{"formula": "ordered InTe₀.₃₇₅Se₀.₅S₀.₁₂₅", "sg": "P3m1", "case": "neutral selenium vacancy (V_Se) (site 4 of 4), 48-site supercell, all Δμ = 0 relative to the elemental phases", "xc": "r2SCAN+rVV10+SOC", "remark": "doubtful: it includes the strain energy of another functional's geometry", "defect formation energy [eV]": 2.8}
{"formula": "Cu2 Ge1 S4 Sr1", "sg": "P3₂21", "case": "neutral strontium self-interstitial (Srᵢ), 24-site supercell, all Δμ = 0 relative to the elemental phases", "xc": "DFT (r2SCAN)", "defect formation energy [eV]": -0.7}
{"formula": "Ga1 Pt1 Sc1", "sg": "P6̄m2", "case": "neutral gallium on the platinum site (Ga_Pt), 36-site supercell, all Δμ = 0 relative to the elemental phases", "xc": "r2SCAN+rVV10", "defect formation energy [eV]": 0.8}
{"formula": "Hf4InTe8", "sg": "R-3m", "case": "neutral In interstitial, 26-atom cell, from the pure elements", "xc": "r2SCAN+SOC", "remark": "doubtful: it includes the strain energy of another functional's geometry", "defect formation energy [eV]": 0.6}
{"formula": "Cd3 Hg3 S4 Se2", "sg": "P3m1", "case": "neutral sulfur vacancy (V_S) (site 1 of 4), 36-site supercell, all Δμ = 0 relative to the elemental phases", "xc": "DFT (r2SCAN)", "defect formation energy [eV]": 1.5}
{"formula": "As3 Cd1 Cs1 Zn3", "sg": "Pmm2", "case": "neutral cadmium self-interstitial (Cdᵢ), 32-site supercell, all Δμ = 0 relative to the elemental phases", "xc": "optB88-vdW", "remark": "doubtful: it includes the strain energy of another functional's geometry", "defect formation energy [eV]": 2.2}
{"formula": "CrNbF6", "sg": "I4/mmm", "case": "neutral F vacancy, site 4e at 0 0 0.28, F-rich", "xc": "r2SCAN+U", "defect formation energy [eV]": 5.6}
{"formula": "CaRh2Ge2", "sg": "I4/mmm", "case": "neutral Ge vacancy, 25-atom cell, from the pure elements", "xc": "MACE-MPA-0 (machine-learned potential)", "defect formation energy [eV]": 2.6}
{"formula": "In2 Sn1 Te1", "sg": "I4̄2d", "case": "neutral tin on the tellurium site (Sn_Te), 32-site supercell, all Δμ = 0 relative to the elemental phases", "xc": "hybrid DFT (HSE06)", "remark": "doubtful: it includes the strain energy of another functional's geometry", "defect formation energy [eV]": 1.9}
{"formula": "WMo2Ni3Pd3", "sg": "Ama2", "case": "neutral Ni vacancy, Ni-rich", "xc": "DFT (r2SCAN)", "defect formation energy [eV]": 1.8}
{"formula": "S7 Y5", "sg": "C2/m", "case": "neutral sulfur self-interstitial (Sᵢ), 36-atom cell, S-rich growth conditions", "xc": "DFT-PBEsol", "defect formation energy [eV]": -0.5}
{"formula": "CaPd4Ga2Al", "sg": "R-3m", "case": "neutral Pd vacancy (14-fold site), 32-atom cell, from the pure elements", "xc": "SevenNet-0 (machine-learned potential)", "defect formation energy [eV]": 1.7}
{"formula": "Al7 As5 Sb2", "sg": "Cm", "case": "neutral arsenic vacancy (V_As) (site 3 of 3), 28-site supercell, all Δμ = 0 relative to the elemental phases", "xc": "PET-OMat-S (machine-learned potential)", "defect formation energy [eV]": 3.4}
{"formula": "C3 O1 Ti4", "sg": "Cmmm", "case": "neutral carbon vacancy (V_C) (site 1 of 2), 32-site supercell, all Δμ = 0 relative to the elemental phases", "xc": "DFT (r2SCAN)", "defect formation energy [eV]": 2.3}
{"formula": "Cu2 H3 K1 O10 S2", "sg": "C2/m", "case": "neutral copper self-interstitial (Cuᵢ), 36-site supercell, all Δμ = 0 relative to the elemental phases", "xc": "SevenNet-0 (machine-learned potential)", "defect formation energy [eV]": 0.8}
{"formula": "RuO2", "sg": "Pa-3", "case": "neutral O vacancy, O-rich", "xc": "DFT (r2SCAN)", "defect formation energy [eV]": 3.8}
{"formula": "Mg4Au3Bi", "sg": "R-3m", "case": "neutral B interstitial, 32-atom cell, from the pure elements", "xc": "DFT-PBEsol", "defect formation energy [eV]": 2.2}
{"formula": "Ru1 V7", "sg": "Im3̄m", "case": "neutral vanadium vacancy (Vac_V) (next to 8 V), 32-atom cell, Ru-rich growth conditions", "xc": "DFT-PBEsol", "defect formation energy [eV]": 2.5}
{"formula": "O4 Ta1 V1", "sg": "I4₁md", "case": "neutral oxygen vacancy (Vac_O), O-rich chemical potentials", "xc": "DFT (r2SCAN)", "defect formation energy [eV]": 6.0}
{"formula": "Pd5 V3", "sg": "Cmmm", "case": "neutral palladium on the vanadium site (Pd_V) (next to 8 Pd and 4 V), 32-atom cell, V-rich growth conditions", "xc": "DFT-PBEsol", "defect formation energy [eV]": 0.3}
{"formula": "C1 Cr2 Ga1", "sg": "P6₃/mmc", "case": "neutral gallium vacancy (V_Ga), Ga-rich chemical potentials", "xc": "DFT (r2SCAN)", "defect formation energy [eV]": 2.0}
{"formula": "Bi10 Mo3 O24", "sg": "C2", "case": "neutral oxygen vacancy (V_O), 4c site (0.18, 0.57, 0.64), under O-rich conditions", "xc": "DFT (r2SCAN)", "defect formation energy [eV]": 3.4}
{"formula": "C15 NbCo₂", "sg": "Fd3̄m", "case": "neutral niobium vacancy (V_Nb), Nb-rich chemical potentials", "xc": "DFT (r2SCAN)", "defect formation energy [eV]": 2.6}
{"formula": "Mg6 Ni1 O8", "sg": "Fm3̄m", "case": "neutral nickel vacancy (V_Ni), Ni-rich chemical potentials", "xc": "r2SCAN+U", "defect formation energy [eV]": 7.4}
{"formula": "Al3 Hf2 Zr2", "sg": "Cmmm", "case": "neutral zirconium vacancy (V_Zr), 28-site supercell, all Δμ = 0 relative to the elemental phases", "xc": "r2SCAN+SOC", "remark": "doubtful: it includes the strain energy of another functional's geometry", "defect formation energy [eV]": 4.1}
{"formula": "Co2 Ge3 Sc3", "sg": "Cmcm", "case": "neutral cobalt vacancy (V_Co), Co-rich chemical potentials", "xc": "DFT (r2SCAN)", "defect formation energy [eV]": 1.0}
{"formula": "Ba6 Mg23", "sg": "Fm3̄m", "case": "neutral barium vacancy (V_Ba), Ba-rich chemical potentials", "xc": "DFT (r2SCAN)", "defect formation energy [eV]": 2.0}
{"formula": "Gd2 O4 Zn1", "sg": "C2/m", "case": "neutral zinc vacancy (V_Zn), Zn-rich chemical potentials", "xc": "DFT (r2SCAN)", "defect formation energy [eV]": 5.4}
{"formula": "ordered In₀.₅Al₀.₅N", "sg": "Pmc2₁", "case": "neutral aluminum vacancy (V_Al), Al-rich chemical potentials", "xc": "DFT (r2SCAN)", "defect formation energy [eV]": 9.5}
{"formula": "SrScPd2Al", "sg": "I-4m2", "case": "neutral O interstitial, 25-atom cell, from the pure elements", "xc": "DFT-PBEsol", "defect formation energy [eV]": -3.7}
{"formula": "α-Al₂O₃", "case": "neutral oxygen vacancy (V_O), O-rich chemical potentials", "xc": "DFT (r2SCAN)", "defect formation energy [eV]": 7.5}
{"formula": "As2 Cr2 Sr1", "sg": "I4/mmm", "case": "neutral chromium vacancy (V_Cr), 25-site supercell, all Δμ = 0 relative to the elemental phases", "xc": "PET-OMat-S (machine-learned potential)", "remark": "not the ground state", "defect formation energy [eV]": 0.3}